{"formula": "hexagonal close-packed Zn", "xc": "rev-vdW-DF2", "elastic constant C66 [GPa]": 68.5, "observed": "C66 67 GPa (single crystal, 298 K)"}